Calculated properties

tetragonal MgCdGe2As4 (I-4)
functional: DFT (r2SCAN)
unit cell volume: 399.0 Å³
number of formula units Z: 2
volume per atom: 24.94 Å³

hexagonal HgTe (P6_422)
functional: PBEsol+D3(BJ)
unit cell volume: 176.3 Å³
number of atoms in the cell: 6

cubic MgS (F-43m)
functional: DFT (r2SCAN)
unit cell volume: 181.5 Å³
number of formula units Z: 4

trigonal VTa3CN3 (P3m1)
functional: hybrid DFT (HSE06)
unit cell volume (Z = 1): 82.39 Å³